[r2SCAN+rVV10] orthorhombic In3Se2 (space group No. 43): heat of formation = -0.42 eV per atom
[r²SCAN] tetragonal Sr2CuO2F2 (space group No. 139): heat of formation = -2.90 eV per atom